DFT results

According to r2SCAN, Sr2LaSi4 (space group Immm) (partner: sapphire(0001)) has a work of adhesion on sapphire(0001) (r2SCAN) of 1.41 J m-2.
According to r2SCAN, LiSr2Ni16 (space group R3m) has a work of adhesion on sapphire(0001) (r2SCAN) of 1.45 J m-2 and a r2SCAN adhesion-to-cohesion ratio on (0001) sapphire of 0.48.